DFT results

crystal	symmetry	system	functional	computed band-gap energy [eV]
Ga3In3NP4As	P1, #1	-0.75% biaxial strain in the (010) plane	DFT (PBEsol)	0.3